Simulation summary

## As1 B5 P2 Sb2 (R3m)
GGA-PBEsol results
unit-cell volume (hexagonal axes, 30 atoms): 432.9 Å³

## Hg3 Mg1 S4 (C2/m)
HSE results
unit-cell volume: 348.2 Å³
number of formula units Z: 2

## Co1 Si1 V1 (Pnma)
r²SCAN results
unit-cell volume (12 atoms): 142.9 Å³

## Tl2BaThS4 (P2/m)
r2SCAN+rVV10 results
unit-cell volume: 240.3 Å³
number of formula units Z: 1
volume per atom: 30.04 Å³

## anticotunnite sodium sulfide
r2SCAN+D3(BJ)-ATM results
unit-cell volume (12 atoms): 247.6 Å³
volume per atom: 20.63 Å³

## Pt1 Ra2 (Fd3̄m)
r²SCAN results
unit-cell volume (Z = 16): 2344 Å³

## cubic lead titanate
PW91 results
unit-cell volume: 62.25 Å³
number of atoms in the cell: 5

## silicon carbide (Pmma)
GFN1-xTB (tight binding) results
unit-cell volume (4 atoms): 46.24 Å³

## Lu1 O6 Ra1 Sr1 Ta1 (I4̄)
r²SCAN results
unit-cell volume: 291.0 Å³
number of atoms in the cell: 20

## Al1 Ga1 In2 O6 (Cm)
GGA-PBEsol results
unit-cell volume (20 atoms): 232.7 Å³

## epsilon-tantalum nitride (P6̄2m)
GGA-PBE results
unit-cell volume (Z = 3): 69.12 Å³

## MgZrPd2 (P4/mmm)
MACE-MPA-0 (machine-learned potential) results
unit-cell volume: 70.75 Å³
number of atoms in the cell: 4